First-principles data

crystal  space group  case  method  remark  result  observed
Ca4N2S  Cmcm  at a temperature of 600 K  r²SCAN  -  ω at 50% κph accumulation 84 cm^-1; ω at 90% κph accumulation 239 cm^-1  -
hawleyite (CdS)  -  -  OFR2  -  calculated smallest direct gap 1.177 eV  band gap = 2.42 eV (sphalerite, 298 K)
Ba3Ir2O7  I4/mmm  -  r²SCAN  -  CIELAB lightness L* 49; a* value -6; b* value -7; CIELAB chroma C* 9  -
Ce2Zn17  P6_3/mmc  -  r²SCAN  -  number of electrons in occupied 5d states per Ce atom 3.4; occupied Ce 5d band center relative to the Fermi level -2.10 eV; number of electrons in occupied 4f states per Ce atom 1.1; occupied Ce 4f band center relative to the Fermi level -0.29 eV; number of electrons in occupied 3d states per Zn atom 10; occupied Zn 3d band center relative to the Fermi level -7.66 eV  -
IrNi2Ge4  R-3m  -  GGA-PBEsol  -  lowest zone-center optical phonon frequency (negative if imaginary) 73.58 cm^-1  -
AgBi2ScS5  Cmc2_1  -  r²SCAN  -  VB1–VB2 splitting 0.06 eV  -
FrBaVSe4  P2_1/m  -  r2SCAN+rVV10  -  first-neighbor distance r(V–Se) 2.25 angstrom; first-neighbor distance r(Ba–Se) 3.27 angstrom; first-neighbor distance r(Fr–Se) 3.67 angstrom  -
alpha-Al2O3  -  Y_Al-Va_Al complex  r²SCAN  Y_Al–v_Al can rearrange into a lower defect  (0/-) thermodynamic transition level above the valence band edge 0.64 eV; (-/3-) thermodynamic transition level above the valence band edge 1.18 eV  -
Cs3K2AuAs2  -  (11-20) film, about 9 Å thick (on the ordered crystal's own axes), with Cu for the outermost Au  r²SCAN  -  EA 1.80 eV  -
Hf2Ni2Sn  P4/mbm  -  r²SCAN  -  magnitude of e²qQ/h at the Ni site 13.5 MHz; highest Ni NQR frequency 6.73 MHz; Vzz(Sn) 9.74 ×10²¹ V/m²; tin electric field gradient (EFG) asymmetry parameter 0.00  -
CH7NO  Pbca  -  r2SCAN+rVV10  -  E_hull 82 meV/atom; energy of cohesion 3.63 eV atom⁻¹; density ρ 1.10 g cm⁻³  -
TlPrMo2O8  P4/nnc  -  r²SCAN  -  conduction-band effective mass parallel to the ab plane 1.6 mₑ; me* along c 1.6 mₑ  -
MgFe2(PO4)2  P1  -  r2SCAN+U  -  Vzz(Mg) 2.91 ×10²¹ V/m²; magnesium electric field gradient (EFG) asymmetry parameter 0.41; magnitude of e²qQ/h at the Mg site 14.0 MHz; highest Mg NQR frequency 4.07 MHz  -
Mn2CuSb3  P-4m2  -  r²SCAN  -  ε2 at 3 eV excluding the intraband (Drude) term 19; ε2 at 5 eV excluding the intraband (Drude) term 8.7  -
LiBiMnF6  P-31c  -  r2SCAN+U  -  calculated energy band gap 3.90 eV  -
K3Mo2Br9  P63/m  (0001) surface, ending in K over 3 Br, from the bulk band edges  HSE  -  surface EA 3.06 eV  -
CsCuS  Cmcm  at a temperature of 300 K  r2SCAN+rVV10  -  median vg (heat carriers, lowest-κ direction) 1.0 km/s; median relaxation time of heat-carrying phonons along the lowest-κ direction 13 ps  -
NaPaSe2  R-3m  -  HSE  -  calculated energy band gap 0.00 eV  -
SbTeS  C2/m  -  PET-OMAD-S (machine-learned potential)  doubtful: it relaxed to a cell whose proportions differ from the given one's by over 8%  lowest zone-center optical phonon frequency (negative if imaginary) 48.00 cm^-1  -
epsilon-VO(PO4)  Cc  -  r²SCAN  signs depend on the cell's orientation  piezoelectric coefficient d31 1.4 pC/N; piezoelectric coefficient d32 -1.2 pC/N; piezoelectric coefficient d33 14.3 pC/N; piezoelectric coefficient d35 16.4 pC/N  -
In7P5Te3  R3m  -  r2SCAN+rVV10  -  volume 28.6 Å3/atom  -
MnFe2Co3  P-3m1  -  r²SCAN  -  maximum local moment m_max 3.26 μ_B; spontaneous magnetization 2.36 T; Fermi-level spin polarization magnitude 78 %; energy of the lowest non-ferromagnetic order relative to the ferromagnetic state 210 meV per magnetic atom  -
CuRu2O6  P321  -  r²SCAN  -  volume 10.0 Å3/atom  -
K2AgBr4  P4/mmm  -  r2SCAN+rVV10  -  hole effective mass mh* in the (001) plane 1.1 mₑ  -